DFT results

KRb3Br2Cl2F4 [Amm2] was studied in SG4, where its harmonic mean of the directional hole effective masses equals 3.019 m₀.
ordered Na<sub>0.5</sub>Li<sub>0.5</sub>TaO<sub>3</sub> [R3] (superlattice, 1/1 stacking) was studied in vdW-DF3-opt2, where its harmonic mean of the directional hole effective masses equals 2.563 m₀.
Within r2SCAN, ordered Cs<sub>0.5</sub>K<sub>0.5</sub>MgSb<sub>0.25</sub>As<sub>0.75</sub> [I4mm] is found to have a harmonic mean of the directional hole effective masses of 0.627 m₀, a highest Γ-point phonon frequency of the simulation cell of 314.0 cm-1 and an energy of mixing ΔE<sub>mix</sub> (reference states: CsKMg<sub>2</sub>Sb<sub>2</sub> and CsKMg<sub>2</sub>As<sub>2</sub>, both in space group P4mm) of 13.12 meV/atom.
Within r2SCAN, ordered Cd<sub>0.5</sub>Mg<sub>0.375</sub>Zn<sub>0.125</sub>S<sub>0.25</sub>Te<sub>0.75</sub> [Cm] (under +3% shear between [010] and [100]) is found to have a harmonic mean of the directional hole effective masses of 0.377 m₀, a total energy per atom referenced to zero strain of 1.124 meV/atom and a shear component of the stress tensor of 0.387 GPa.
Li<sub>2</sub>BaSe<sub>2</sub> [P-3m1] was studied in r2SCAN, where its harmonic mean of the directional hole effective masses equals 0.602 m₀.
Within PBEsol, Na<sub>2</sub>TlPS<sub>4</sub> [I-42m] (remark: doubtful) is found to have a harmonic mean of the directional hole effective masses of 0.728 m₀.
ordered Rb<sub>0.75</sub>K<sub>0.25</sub>InSbH [R3m] was studied in r2SCAN (remark: doubtful), where its harmonic mean of the directional hole effective masses equals 0.158 m₀.
Within HSE06, Nb2CoIrPb2 [P-4m2] is found to have a harmonic mean of the directional hole effective masses of 0.431 m₀, a G<sub>Hill</sub> of 65.10 GPa, an E<sub>Hill</sub> of 173.2 GPa, an energy of mixing ΔE<sub>mix</sub> (reference states: NbIrPb and NbCoPb, both in space group F-43m) of 15.71 meV/atom, a Poisson's ratio (Hill) of 0.330 and a longitudinal wave velocity of the polycrystalline aggregate of 4.573 km/s.
Within r²SCAN+D3(BJ)-ATM, In4Bi3SbS12 [Pm] (remark: doubtful) is found to have a harmonic mean of the directional hole effective masses of 1.260 m₀.
Within PBEsol, NaLiZrF<sub>6</sub> [P312] (remark: doubtful) is found to have a harmonic mean of the directional hole effective masses of 8.048 m₀.
Cd2HgSSeTe [C2] was studied in r2SCAN, where its harmonic mean of the directional hole effective masses equals 0.138 m₀ and its energy of mixing ΔE<sub>mix</sub> (reference states: Cd<sub>3</sub>SSeTe and Hg<sub>3</sub>SSeTe, both in space group Imm2) equals -7.098 meV/atom.
Within r2SCAN, Au2CdSiS4 [Pmn21] (remark: doubtful) is found to have a harmonic mean of the directional hole effective masses of 0.697 m₀.